trigonal yttrium oxyfluoride, vacant F site
functional: r²SCAN with HSE06 band edges
remark: further charges may be stable
number of unpaired electrons in the +1 charge state: 0.00
number of unpaired electrons in the 0 charge state: 1
number of unpaired electrons in the -1 charge state: 0.00

(20-1)-oriented Sr3As2S6 surface (P21/c, monoclinic)
functional: r²SCAN+rVV10
depth of the conduction band minimum below the vacuum level in semilocal DFT: 2.99 eV
surface ionisation energy I at the semilocal level: 5.16 eV

Mn8Pd (I4/mmm, tetragonal), on the lattice of PdNi8
functional: HISS
computed electronic band gap: 0.00 eV

ordered In0.5Al0.5N (P3m1, trigonal)
functional: DFT-r2SCAN
incompressibility: 168 GPa